Simulation summary

| Formula | Symmetry | Case | Theory | Remark | Result |
|---|---|---|---|---|---|
| K₄BaBi₂ | R3̄m | - | r2SCAN | - | net magnetic moment 0.00 μB/atom |
| Y3Co2Ni7 | R-3m | - | r2SCAN | - | density 7.72 g/cm³; energy above competing phases 30 meV/atom; cohesive energy 4.81 eV/atom; states at Fermi level 0.72 per eV per atom |
| CuAlAsI | R3m | - | HSE06 | - | calculated band gap 2.31 eV |
| Li₄BaCdTe₄ | I4̄m2 | - | PBEsol | - | volume 27.3 Å³/atom |
| TaSi | Pm3̄m | - | r2SCAN | - | volume 15.4 Å³/atom |
| TaPdPt₂ | I4/mmm | - | r2SCAN | - | net magnetic moment 0.00 μB/atom |
| ScZrAsP | P4/mmm | - | r2SCAN | - | density 5.18 g/cm³; energy above competing phases 39 meV/atom; cohesive energy 5.53 eV/atom; states at Fermi level 0.34 per eV per atom |
| Pd₇SnS | Amm2 | - | PBEsol | - | net magnetic moment 0.00 μB/atom |
| fluorite-type PtAl2 | Fm-3m | +3% biaxial strain in the (110) plane | revPBE | doubtful | energy relative to the unstrained cell 13.82 meV/atom |
| MgZn₂N₂ | P3̄m1 | - | r2SCAN | - | density-of-states mass of the electrons 0.11 mₑ; electron mass in the lightest direction 0.11 mₑ; electron mass in the heaviest direction 0.12 mₑ; electrons' distance to the next band at their edge 3.11 eV; density-of-states mass of the holes 2.01 mₑ; hole mass in the lightest direction 0.84 mₑ |
| PoSe₂ | P3̄m1 | - | vdW-DF-cx | - | net magnetic moment 0.00 μB/atom |
| Rb2PbSnPo4 | I-42m | - | r²SCAN+rVV10 | - | net magnetic moment 0.00 μB/atom |